BaPd2Sb(1 0 0) slab in Pnma, sites: 1; RPA, on RPBE's structures; adsorption energy of CO in the random phase approximation: -0.80 eV
Be2SnSiAs4(1 0 0) slab in I-4; RPA, on RPBE's structures; adsorption energy of CO in the random phase approximation: -0.71 eV
Ta5Ga2Sn in Fmmm, (001) surface; RPA, on RPBE's structures; adsorption energy of CO in the random phase approximation: -3.01 eV